SrLa2Te4 (I-42d) by r2SCAN+rVV10 → mean on-site force constant Φii of Sr 62 N/m, mean on-site force constant Φii of La 82 N/m, mean on-site force constant Φii of Te 76 N/m